formula & symmetry & method & remark & result \\
\hline
I$_{3}$NaPb & R3c, rhombohedral & r2SCAN+rVV10 & - & unit cell volume (hexagonal axes) 1202 Å³; number of formula units Z 6 \\
BCaPd$_{3}$ & P4mm, tetragonal & optPBE-vdW & - & unit cell volume 80.31 Å³; number of atoms in the cell 5 \\
Cu$_{2}$Nb & Immm, orthorhombic & PET-OMat-S (machine-learned potential) & doubtful: it relaxed to a cell whose proportions differ from the given one's by over 8% & unit cell volume (6 atoms) 84.15 Å³ \\
As$_{2}$BaCaP$_{2}$ & P-1, triclinic & rev-vdW-DF2 & - & unit cell volume 303.9 Å³; number of atoms in the cell 12 \\
Co$_{4}$Mn$_{3}$ & I4/mmm, tetragonal & MACE-MPA-0 (machine-learned potential) & - & unit cell volume (Z = 2) 164.7 Å³ \\
Sr2CaP2O8 & R-3m & LDA & - & unit cell volume (hexagonal axes, 39 atoms) 455.8 Å³ \\
HfO$_{6}$Sr$_{2}$Th & P2$_{1}$/c, monoclinic & r2SCAN & - & unit cell volume (Z = 2) 305.6 Å³; volume per atom 15.28 Å³ \\
wurtzite AlAs & P63mc & RPBE & - & unit cell volume 96.13 Å³; number of formula units Z 2 \\
Al$_{7}$GaO$_{48}$Si$_{16}$ & P1, triclinic & r2SCAN+rVV10 & - & unit cell volume (72 atoms) 866.2 Å³ \\
O$_{8}$S$_{3}$ & Cm, monoclinic & r2SCAN+rVV10 & - & unit cell volume (Z = 2) 330.7 Å³; volume per atom 15.03 Å³ \\
CGe$_{3}$Pb$_{4}$ & Amm2, orthorhombic & HSE06 & - & unit cell volume (16 atoms) 492.0 Å³ \\
Mg$_{3}$O$_{9}$Ru$_{2}$ & P-1, triclinic & r2SCAN & - & unit cell volume (Z = 2) 318.6 Å³ \\